DFT results

r²SCAN+U gives monoclinic CuAs2O6 (C2/c, monoclinic) a magnetization M of 0.00 Bohr magnetons per atom.